[r²SCAN with HSE06 band edges] Al2SrSb2O7 (R32), Si on the Al site (Si_Al): unpaired electrons (charge +1) = 0.00, unpaired electrons (charge 0) = 1, unpaired electrons (charge -1) = 0.00
[r²SCAN+rVV10 with HSE06 band edges] InGeTe3 (P-31m), As on the Te site (As_Te) (remark: further charges may be stable): unpaired electrons (charge +2) = 1, unpaired electrons (charge -1) = 0.00
[r²SCAN with HSE06 band edges] VMg2N3 (Cmc21), interstitial Mg (Mg_i) (remark: further charges may be stable): unpaired electrons (charge +2) = 0.00, unpaired electrons (charge +1) = 1
[r²SCAN with HSE06 band edges] HfBaSi3O9 (P-6c2), Ba vacancy defect (v_Ba) (remark: further charges may be stable): unpaired electrons (charge -1) = 1, unpaired electrons (charge -2) = 0.00
[r²SCAN with HSE06 band edges] sperrylite (PtAs2), Pt vacancy defect (v_Pt) (remark: further charges may be stable): unpaired electrons (charge 0) = 0.00, unpaired electrons (charge -1) = 1, unpaired electrons (charge -3) = 1, unpaired electrons (charge -4) = 0.00
[r²SCAN with HSE06 band edges] SbO2F (Cc), Sb vacancy defect (v_Sb) (remark: further charges may be stable): unpaired electrons (charge 0) = 1, unpaired electrons (charge -1) = 0.00, unpaired electrons (charge -3) = 0.00
[r²SCAN with HSE06 band edges] arsenopyrite-type RuSbTe, Te vacancy defect (v_Te) (remark: further charges may be stable): unpaired electrons (charge +2) = 0.00, unpaired electrons (charge +1) = 1, unpaired electrons (charge 0) = 0.00, unpaired electrons (charge -2) = 0.00